DFT results

Calculations on an amorphous solid of 80.0% TeO2, 10.0% Li2O, 10.0% Nb2O5 by moles with r²SCAN+rVV10 (remark: a learned potential made the glass) yield an electronic contribution to the dielectric constant of 4.35 and a total static dielectric constant of 24.8.
With r²SCAN+rVV10, we obtain for glassy B–N (54 at.% B and 46 at.% N, 2.151 g/cc) (remark: a learned potential made the glass) an electronic contribution to the dielectric constant of 4.42 and a total static dielectric constant of 6.36.
With r²SCAN+rVV10, we obtain for glassy ZnGaOx (Zn:Ga = 74:26) (remark: a learned potential made the glass) an electronic contribution to the dielectric constant of 4.00 and a total static dielectric constant of 12.8.
With r²SCAN+rVV10, we obtain for amorphous Si87P13 oxide (remark: a learned potential made the glass; the cells have voids) an electronic contribution to the dielectric constant of 2.14 and a total static dielectric constant of 3.88.
With r²SCAN+rVV10, we obtain for glassy B0.857C0.143:H (9 at.% H, 2.095 g/cc) (remark: a learned potential made the glass) an electronic contribution to the dielectric constant of 11.4 and a total static dielectric constant of 14.7.
With r²SCAN+rVV10, we obtain for amorphous Ti92La8 oxide (remark: a learned potential made the glass) an electronic contribution to the dielectric constant of 5.46 and a total static dielectric constant of 33.1.
Calculations on glassy ZnGeInOx (Zn:Ge:In = 62:30:8) with r²SCAN+rVV10 (remark: a learned potential made the glass) yield an electronic contribution to the dielectric constant of 3.75 and a total static dielectric constant of 11.9.
Calculations on glassy ZrTaGeOx (Zr:Ta:Ge = 60:23:17) with r²SCAN+rVV10 (remark: a learned potential made the glass) yield an electronic contribution to the dielectric constant of 4.32 and a total static dielectric constant of 19.8.